DFT results

According to HSE06 hybrid DFT, Cu9Zn2Ge (space group P4/mmm) has an E_f of -0.06 eV per atom.
At the r2SCAN meta-GGA level, ordered Ba1.5Sr0.5CuSe2 (space group I-42m, No. 121) shows an E_f of -1.73 eV per atom.
According to PET-MAD-S 1.6 (machine-learned potential), Sr3Ca3Ga4As8 (space group C2) has an E_f of -1.04 eV per atom.
According to r²SCAN+rVV10, tin(II) fluoride (SnF2) (space group Cc, No. 9) has an E_f of -2.41 eV per atom. As measured, SnF2 (monoclinic, C2/c) has a formation enthalpy of -649 kJ/mol.
At the MACE-MPA-0 (machine-learned potential) level, zirconium silver silicide (ZrAgSi) (space group I4/mmm, No. 139) shows an E_f of -0.49 eV per atom.
At the SevenNet-0 (machine-learned potential) level, tantalum indium carbide (Ta2InC) (space group P63/mmc, No. 194) shows an E_f of -0.43 eV per atom.
According to r2SCAN meta-GGA, HT-GePtTi (space group Pnma, No. 62) has an E_f of -0.86 eV per atom.
According to DFT-LDA, magnesium silver gallium sulfide (Mg2AgGaS4) (space group I-42m, No. 121) has an E_f of -1.07 eV per atom.
At the HSE06 hybrid DFT level, ordered In2CS0.5Se0.5 (space group I-4, No. 82) shows an E_f of 0.11 eV per atom.
According to r²SCAN+rVV10, Fr2Po3Th (space group C2/m, No. 12) has an E_f of -1.15 eV per atom.
According to PET-OMat-S (machine-learned potential), SrAg2Al3 intermetallic (space group P6/mmm, No. 191) has an E_f of -0.27 eV per atom.
At the HSE06 hybrid DFT level, niobium telluride (Nb2Te3) (space group C2/m, No. 12) (remark: doubtful: it includes the strain energy of another functional's geometry) shows an E_f of -0.56 eV per atom.
According to r2SCAN meta-GGA, palladium hafnium oxide (Pd2HfO6) (space group Pc, No. 7) has an E_f of -1.52 eV per atom.
At the revTPSS level, O3-NaO2Sc shows an E_f of -2.90 eV per atom.
According to r2SCAN meta-GGA, GeNSr2Zn (space group P21/m, No. 11) has an E_f of -0.65 eV per atom.
At the PET-OMat-S (machine-learned potential) level, Zr2Cu3Al intermetallic (space group Fmmm, No. 69) shows an E_f of -0.25 eV per atom.
At the r2SCAN meta-GGA level, MgAg2Au (space group I-4m2) shows an E_f of -0.26 eV per atom.
According to r²SCAN+SOC, zirconium palladium silicide (Zr2PdSi2) (space group Immm, No. 71) has an E_f of -0.98 eV per atom.
At the r2SCAN meta-GGA level, AlAs2Ga2P (space group P3m1, No. 156) shows an E_f of -0.54 eV per atom.
At the r2SCAN meta-GGA level, BF6HRb2 (space group Cm, No. 8) shows an E_f of -2.89 eV per atom.
According to DFT-LDA, cobalt iridium germanide (Co3IrGe4) (space group Pm, No. 6) (remark: doubtful: it includes the strain energy of another functional's geometry) has an E_f of -0.26 eV per atom.
At the r2SCAN meta-GGA level, cesium zinc plutonium fluoride (Cs2Zn3PuF12) (space group R-3m, No. 166) shows an E_f of -3.04 eV per atom.
At the r²SCAN+rVV10 level, Cl3PS4Sn3 (space group R3, No. 146) shows an E_f of -0.68 eV per atom.
At the DFT-LDA level, Ba2GeS3 (space group C2/c, No. 15) shows an E_f of -1.55 eV per atom.
At the HSE06 hybrid DFT level, Ca4Pd (space group Pm-3m) shows an E_f of -0.32 eV per atom.
According to MACE-MPA-0 (machine-learned potential), barium tin oxide (BaSnO3) (space group R-3, No. 148) has an E_f of -2.26 eV per atom.
At the r2SCAN meta-GGA level, AsB144Mg16N15 (space group R3m, No. 160) (no spin) shows an E_f of -0.41 eV per atom.
According to MACE-MPA-0+D3(BJ) (machine-learned potential), rubidium ruthenium oxide (Rb4RuO4) (space group C2/m, No. 12) has an E_f of -1.37 eV per atom.
At the r²SCAN+rVV10 level, CdCl6GeSr (space group P42nm, No. 102) shows an E_f of -1.70 eV per atom.
At the r2SCAN meta-GGA level, rutile-type zirconium oxide shows an E_f of -3.68 eV per atom. Experimentally, ZrO2 (baddeleyite, P21/c) has a formation enthalpy of -258.2 kcal/mol.
At the PET-MAD-S 1.6 (machine-learned potential) level, Ge4P4Ru (space group P1, No. 1) shows an E_f of -0.27 eV per atom.
At the r2SCAN meta-GGA level, Ti2Si3 (space group Fmmm) shows an E_f of -0.55 eV per atom.